DFT results

* TlPaTiO5 (C2/c): r²SCAN nearest neighbours (Ti–O) 1.82 Å, nearest neighbours (Pa–O) 2.13 Å, nearest neighbours (Tl–O) 2.67 Å
* cubic Fr2KYI6 (Fm-3m): r2SCAN+rVV10 nearest neighbours (Y–I) 2.99 Å, nearest neighbours (K–I) 3.27 Å, nearest neighbours (Fr–I) 4.43 Å
* Zr6FeSe2 (Pnnm): r²SCAN nearest neighbours (Zr–Fe) 2.64 Å, nearest neighbours (Zr–Se) 2.74 Å
* monoclinic Y4CPSe2 (P2/m): r²SCAN nearest neighbours (Y–C) 2.56 Å, nearest neighbours (Y–P) 2.74 Å, nearest neighbours (Y–Se) 2.87 Å
* monoclinic Rb2HgTeS (P21/m): r2SCAN+rVV10 nearest neighbours (Hg–S) 2.40 Å, nearest neighbours (Hg–Te) 2.82 Å, nearest neighbours (Rb–S) 3.19 Å
* monoclinic CuF2·2H2O (C2/m): r2SCAN+rVV10 nearest neighbours (O–H) 0.98 Å, nearest neighbours (H–F) 1.64 Å, nearest neighbours (Cu–F) 1.91 Å
* tetragonal LaRuAl5 (P4/mmm): r²SCAN nearest neighbours (Ru–Al) 2.55 Å, nearest neighbours (La–Al) 3.09 Å
* trigonal SrTiTeO6 (P312): r²SCAN nearest neighbours (Te–O) 1.93 Å, nearest neighbours (Ti–O) 1.97 Å, nearest neighbours (Sr–O) 2.55 Å
* TiPdCu2Zn (P21/m): r²SCAN nearest neighbours (Cu–Cu) 2.56 Å, nearest neighbours (Cu–Zn) 2.57 Å, nearest neighbours (Ti–Cu) 2.60 Å, nearest neighbours (Ti–Pd) 2.61 Å
* orthorhombic BaW2O6(TeO3) (Pnma): r²SCAN nearest neighbours (W–O) 1.75 Å, nearest neighbours (Te–O) 1.89 Å, nearest neighbours (Ba–O) 2.68 Å
* monoclinic Cd2PdCl6 (C2/c): r2SCAN+rVV10 nearest neighbours (Pd–Cl) 2.30 Å, nearest neighbours (Cd–Cl) 2.46 Å
* orthorhombic Ti6AuZn5 (Cmmm): r²SCAN nearest neighbours (Ti–Zn) 2.78 Å, nearest neighbours (Au–Zn) 2.81 Å
* rhombohedral Cu3Ni3S8 (R-3m): r²SCAN nearest neighbours (Cu–S) 2.24 Å, nearest neighbours (Ni–S) 2.28 Å
* monoclinic C13H12N4O4 (P21): r2SCAN+rVV10 nearest neighbours (H–N) 1.01 Å, nearest neighbours (C–H) 1.08 Å, nearest neighbours (O–N) 1.23 Å, nearest neighbours (C–N) 1.31 Å, nearest neighbours (C–C) 1.38 Å
* triclinic C10H20MoN2O2 (P-1): r2SCAN+rVV10 nearest neighbours (H–C) 1.08 Å, nearest neighbours (C–O) 1.27 Å, nearest neighbours (N–C) 1.34 Å, nearest neighbours (Mo–Mo) 2.06 Å
* Y5Zn2Sn (I4/mcm): r²SCAN nearest neighbours (Y–Zn) 3.01 Å, nearest neighbours (Y–Sn) 3.26 Å
* monoclinic Li2CeSc2Se6 (C2/m): r²SCAN nearest neighbours (Sc–Se) 2.71 Å, nearest neighbours (Li–Se) 2.75 Å, nearest neighbours (Ce–Se) 2.82 Å
* Hf2Pt2Sn (P4/mbm): r²SCAN nearest neighbours (Hf–Pt) 2.75 Å, nearest neighbours (Pt–Sn) 2.94 Å
* monoclinic Os2AsP3 (Pm): r²SCAN nearest neighbours (P–P) 2.30 Å, nearest neighbours (As–P) 2.32 Å, nearest neighbours (Os–P) 2.32 Å
* rhombohedral GdInTeSe (R3m): r2SCAN+rVV10 nearest neighbours (Gd–Se) 2.89 Å, nearest neighbours (Gd–Te) 3.12 Å, nearest neighbours (In–Te) 3.30 Å
* monoclinic RbAg2PSeS3 (Cm): r²SCAN nearest neighbours (P–S) 2.05 Å, nearest neighbours (P–Se) 2.23 Å, nearest neighbours (Ag–S) 2.59 Å, nearest neighbours (Rb–S) 3.26 Å
* rhombohedral K2NpW3O12 (R-3m): r²SCAN nearest neighbours (W–O) 1.89 Å, nearest neighbours (Np–O) 2.22 Å, nearest neighbours (K–O) 2.78 Å
* triclinic K2Cu(CO3)(PO4) (P-1): r²SCAN nearest neighbours (C–O) 1.22 Å, nearest neighbours (P–O) 1.51 Å, nearest neighbours (Cu–O) 1.83 Å, nearest neighbours (K–O) 2.63 Å
* Ca(SH)Cl (C2/m): r2SCAN+rVV10 nearest neighbours (H–S) 1.34 Å, nearest neighbours (Ca–Cl) 2.74 Å